Crystal  Functional  Remark  Electron barrier height [eV]  Hole barrier height [eV]
film of TaN(10-10) (P-6m2) on CaZn2P2(0001) (P-3m1)  r2SCAN+rVV10 with HSE06 band edges  this method failed a lab check: a barrier's change between two metals on one substrate  1.51  -0.01